We ran r2SCAN on hexagonal Ti4GeC2As (P-6m2, No. 187) and found that its real dielectric function ε1(633 nm) is 2.5 and its optical dielectric constant (imaginary part, 633 nm) is 16.
We ran r2SCAN on rhombohedral SnNi3Mg2 (R-3m, No. 166) and found that its real dielectric function ε1(633 nm) is -7.1 and its optical dielectric constant (imaginary part, 633 nm) is 14.
We ran r2SCAN on Ti2Ta3B6 (Cmmm) and found that its real dielectric function ε1(633 nm) is 1.8 and its optical dielectric constant (imaginary part, 633 nm) is 23.
We ran r²SCAN+rVV10 on BaSnAs (P4/nmm) and found that its real dielectric function ε1(633 nm) is 2.6 and its optical dielectric constant (imaginary part, 633 nm) is 9.9.
We ran r²SCAN+U on rhombohedral PtFe3Li2O8 (R-3m, No. 166) and found that its real dielectric function ε1(633 nm) is 5.9 and its optical dielectric constant (imaginary part, 633 nm) is 0.91.
When orthorhombic Rh3TaZr2 (Immm, No. 71) is calculated with r2SCAN, the real dielectric function ε1(633 nm) is 9.1 and the optical dielectric constant (imaginary part, 633 nm) is 23.
When rhombohedral Al9Ca2Ba (R-3m, No. 166) is calculated with r2SCAN, the real dielectric function ε1(633 nm) is -13 and the optical dielectric constant (imaginary part, 633 nm) is 23.
When trigonal ZrInS2 (P3m1, No. 156) is calculated with r²SCAN+rVV10, the real dielectric function ε1(633 nm) is 4.2 and the optical dielectric constant (imaginary part, 633 nm) is 4.0.
We ran r2SCAN on hexagonal Ga2Ni3Mg (P6/mmm, No. 191) and found that its real dielectric function ε1(633 nm) is -7.5 and its optical dielectric constant (imaginary part, 633 nm) is 12.
We ran r2SCAN on hexagonal Al3MgY5 (P6_3/mcm, No. 193) and found that its real dielectric function ε1(633 nm) is -1.3 and its optical dielectric constant (imaginary part, 633 nm) is 12.
When monoclinic Cu2Pt4Rh3 (C2/m, No. 12) is calculated with r2SCAN, the real dielectric function ε1(633 nm) is -25 and the optical dielectric constant (imaginary part, 633 nm) is 32.
We ran r2SCAN on cubic AgCu4Y (F-43m, No. 216) and found that its real dielectric function ε1(633 nm) is -3.4 and its optical dielectric constant (imaginary part, 633 nm) is 21.
We ran r2SCAN on Y3MgAu3In2 (Amm2) and found that its real dielectric function ε1(633 nm) is -4.7 and its optical dielectric constant (imaginary part, 633 nm) is 22.
When Ba2Pd4ZnAs3 (P-4m2) is calculated with r2SCAN, the real dielectric function ε1(633 nm) is -7.1 and the optical dielectric constant (imaginary part, 633 nm) is 11.
When Ag6SeF5 (C2/m) is calculated with r2SCAN, the real dielectric function ε1(633 nm) is 3.8 and the optical dielectric constant (imaginary part, 633 nm) is 2.8.
When Tm5Mg24 (I-43m) is calculated with r2SCAN, the real dielectric function ε1(633 nm) is -19 and the optical dielectric constant (imaginary part, 633 nm) is 16.